Simulation summary

Y5Se4S [I4/mmm] / r2SCAN / mean Bader effective charge Q<sub>B</sub> of Y 1.68 e / mean Bader effective charge Q<sub>B</sub> of Se -1.65 e / mean Bader effective charge Q<sub>B</sub> of S -1.80 e
Pd14CuTe [Amm2] / r2SCAN / mean Bader effective charge Q<sub>B</sub> of Pd -0.05 e / mean Bader effective charge Q<sub>B</sub> of Cu 0.30 e / mean Bader effective charge Q<sub>B</sub> of Te 0.45 e
Cr2Pd6Au [Fmmm] / r2SCAN / mean Bader effective charge Q<sub>B</sub> of Cr 0.97 e / mean Bader effective charge Q<sub>B</sub> of Pd -0.25 e / mean Bader effective charge Q<sub>B</sub> of Au -0.43 e
Sr2Cu4As3P [P-4m2] / r2SCAN / mean Bader effective charge Q<sub>B</sub> of Sr 1.42 e / mean Bader effective charge Q<sub>B</sub> of Cu 0.09 e / mean Bader effective charge Q<sub>B</sub> of As -0.83 e / mean Bader effective charge Q<sub>B</sub> of P -0.70 e
TaAsO<sub>4</sub> [Pnna] / r2SCAN / mean Bader effective charge Q<sub>B</sub> of Ta 3.06 e / mean Bader effective charge Q<sub>B</sub> of As 1.86 e / mean Bader effective charge Q<sub>B</sub> of O -1.23 e
Cs<sub>3</sub>BaPb<sub>2</sub>F<sub>9</sub> [P-3m1] / r2SCAN / mean Bader effective charge Q<sub>B</sub> of Cs 0.92 e / mean Bader effective charge Q<sub>B</sub> of Ba 1.69 e / mean Bader effective charge Q<sub>B</sub> of Pb 1.57 e / mean Bader effective charge Q<sub>B</sub> of F -0.84 e
Fe3Ni20B6 [Fm-3m] / r2SCAN / mean Bader effective charge Q<sub>B</sub> of Fe 0.69 e / mean Bader effective charge Q<sub>B</sub> of Ni -0.02 e / mean Bader effective charge Q<sub>B</sub> of B -0.30 e
Sc<sub>6</sub>NiSb<sub>2</sub> [P-62m] / r2SCAN / mean Bader effective charge Q<sub>B</sub> of Sc 1.28 e / mean Bader effective charge Q<sub>B</sub> of Ni -3.20 e / mean Bader effective charge Q<sub>B</sub> of Sb -2.24 e
La<sub>6</sub>Ni<sub>6</sub>P<sub>17</sub> [I-43m] / r2SCAN / mean Bader effective charge Q<sub>B</sub> of La 1.68 e / mean Bader effective charge Q<sub>B</sub> of Ni -0.05 e / mean Bader effective charge Q<sub>B</sub> of P -0.58 e
C<sub>9</sub>H<sub>10</sub>N<sub>4</sub>O<sub>2</sub>S [P-1] / r2SCAN+rVV10 / mean Bader effective charge Q<sub>B</sub> of C 0.18 e / mean Bader effective charge Q<sub>B</sub> of H 0.20 e / mean Bader effective charge Q<sub>B</sub> of O -0.52 e / mean Bader effective charge Q<sub>B</sub> of N -0.65 e / mean Bader effective charge Q<sub>B</sub> of S -0.05 e
VIr<sub>4</sub>Ga<sub>3</sub> [I4/mmm] / r2SCAN / mean Bader effective charge Q<sub>B</sub> of V 1.37 e / mean Bader effective charge Q<sub>B</sub> of Ir -0.93 e / mean Bader effective charge Q<sub>B</sub> of Ga 0.78 e
YFe<sub>2</sub>I<sub>8</sub> [C2/m] / r2SCAN+U+rVV10 / mean Bader effective charge Q<sub>B</sub> of Y 1.96 e / mean Bader effective charge Q<sub>B</sub> of Fe 1.03 e / mean Bader effective charge Q<sub>B</sub> of I -0.50 e